Simulation summary

* RbMo(SO4)2 (P-3, no. 147): r2SCAN+U hole mass (in the ab plane) 17 m_e
* FrRbRaSrBi2 (Pmc21, no. 26): r2SCAN meta-GGA net magnetic moment 0.00 μB per atom
* GaGe3N5 (P63/mmc, no. 194): r2SCAN meta-GGA computed band gap 0.93 eV
* Ba3Pd2P2 (Immm, no. 71): r2SCAN+rVV10 permittivity at 633 nm (ε1) 10, permittivity at 633 nm (ε2) 11
* pyrite-type MgTe2 (Pa-3), N on Te's site, in the growth that favours it most: r2SCAN+rVV10 with HSE06 band edges formation energy with Fermi level at valence band top (charge 0) 3.71 eV, formation energy with Fermi level at valence band top (charge -1) 3.76 eV
* CuAl2-type FeGe2, under 9 GPa: rMGGAC density of states within about 0.2 eV of the Fermi level 0.336 states/eV per atom, spin polarisation near the Fermi level -7.06 %, largest spin moment on one atom 1.786 μB [experimental value: FeGe2 (I4/mcm) at ambient pressure: ordered moment = 1 μB (for Fe, 4.2 K, approximate)]
* Cu3NbSe2S2 (Cmm2, no. 35), Nb-on-Cu antisite, 2a site (0, 0, 0), most favorable growth conditions for the defect: r2SCAN with HSE06 band edges formation energy with Fermi level in mid gap 3.26 eV
* Ta3W5 (I-4m2, no. 119): r2SCAN+SOC volume 16.5 Å³ per atom
* PbPdBr6 (C2/c, no. 15): r2SCAN+rVV10 hydrostatic bulk modulus 15.7 GPa
* Cs2HfCl4F2 (C2/m, no. 12): r2SCAN+rVV10 electron density of states mass 6.0 m_e, effective density of conduction states at 300 K 3.7e+20 per cm³, distance to the next conduction band 0.93 eV, hole mass 3.1 m_e, hole density of states mass 6.8 m_e, effective density of valence states at 300 K 4.4e+20 per cm³
* Cu2ZnSiS2Te2 (C2, no. 5), under biaxial strain of +0.75% in the (001) plane: DFT (PBEsol) lowest optical phonon at the zone centre (negative if imaginary) 64.76 cm⁻¹
* TmFe4Ge2 (P42/mnm): r2SCAN meta-GGA field gradient Vzz (Fe) -0.71 ×10²¹ V/m², field gradient's asymmetry (Fe) 0.98, field gradient Vzz (Ge) -1.82 ×10²¹ V/m², field gradient's asymmetry (Ge) 0.22, quadrupole coupling size (Ge) 8.61 MHz, highest NQR line (Ge) 1.43 MHz
* MgO, Na-for-Mg substitution neighboring a Ga-for-Mg substitution: HSE06 hybrid DFT net spin moment (charge 0) 0 μB, net spin moment (charge -2) 0 μB
* LiCe5Te8 (C2, no. 5): r2SCAN+rVV10 nearest neighbours (Li–Te) 3.08 Å, nearest neighbours (Ce–Te) 3.17 Å
* Zr2FeSi2 (P4/mbm): optB88-vdW (remark: doubtful: it includes the strain energy of another functional's geometry) formation energy -0.69 eV per atom
* Li2VF5·H2O (P-1): HSE06 hybrid DFT computed least direct gap 3.71 eV
* SmCo3B2 (P6/mmm, no. 191): r2SCAN meta-GGA mean interband ε2 from 800 to 2500 nm 35
* Ba2Cu2AmNbO8 (P4/mmm, no. 123): r2SCAN meta-GGA formation energy -2.52 eV per atom
* Sc3Ga4Al2 (C2/m): r2SCAN meta-GGA plasma frequency 3.41 eV, rms Fermi velocity 4.61 ×10⁵ m/s, resistivity times mean free path 21.6 ×10⁻¹⁶ Ω m², lowest plasma frequency 3.24 eV, highest plasma frequency 3.68 eV, resistivity times mean free path along best axis 18.8 ×10⁻¹⁶ Ω m²
* Ca3Au4P2 (C2/m, no. 12): r2SCAN meta-GGA absorption of a small sphere in water (400 to 700 nm) 15 μm²/μm³, absorption of a small sphere in water (700 to 1350 nm) 6.8 μm²/μm³
* pseudobrookite MgTi2O5: r2SCAN meta-GGA strongest infrared line 421 cm-1, strongest infrared line's intensity 3461 km/mol, total infrared intensity 11537 km/mol, highest polar longitudinal frequency 904 cm-1
* NbRuPtZn (I-4m2): r2SCAN meta-GGA elastic constant (C11) 284 GPa, elastic constant (C12) 201 GPa, elastic constant (C13) 205 GPa, elastic constant (C33) 318 GPa, elastic constant (C44) 105 GPa, elastic constant (C66) 157 GPa
* LaSbS2Br2 (P21/c, no. 14), Te-for-Sb substitution, Wyckoff site 4e at 0.23, 0.05, 0.96, growth conditions giving the lowest defect formation energy: r2SCAN+rVV10 with HSE06 band edges formation energy with Fermi level in mid gap 1.05 eV
* WHfSe3Te (P3m1, no. 156): M06-SX density of states within about 0.4 eV of the Fermi level 0.173 states/eV per atom
* La2TcO5 (I4/m, no. 87): r2SCAN meta-GGA quadrupole coupling size (Tc) 59.9 MHz, highest NQR line (Tc) 9.99 MHz
* La3RhGa3Sn2 (P-62m, no. 189), 119Sn Mössbauer spectrum: r2SCAN meta-GGA isomer shift against CaSnO3 or SnO2 (Sn) 2.03 mm/s, quadrupole splitting (Sn) 1.80 mm/s, field gradient Vzz (Sn) -21.7 ×10²¹ V/m², field gradient's asymmetry (Sn) 0.00
* RbMnP3O9 (R3, no. 146): r2SCAN+U volume 16.4 Å³ per atom
* Rb2MnS2 (Ibam, no. 72): r2SCAN+rVV10 net magnetic moment 0.00 μB per atom
* Y6ScSe8 (Fm-3m, no. 225): r2SCAN+rVV10 absorption of a small sphere in water (400 to 700 nm) 18 μm²/μm³, absorption of a small sphere in water (700 to 1350 nm) 30 μm²/μm³
* C14H14CoN2O4 (P-1): r2SCAN+rVV10 electrons per atom (filled shells, C 2p) 2.6, band centre from the valence band top (filled shells, C 2p) -6.06 eV, electrons per atom (filled shells, O 2p) 4.7, band centre from the valence band top (filled shells, O 2p) -4.43 eV
* TaPt3 (P4/mmm, no. 123): optB88-vdW density of states within about 0.2 eV of the Fermi level 0.804 states/eV per atom, mean Fermi velocity 5.308 10⁵ m/s
* Na2CeMnSe4 (P2/m, no. 10): HSE06 hybrid DFT computed band gap 1.23 eV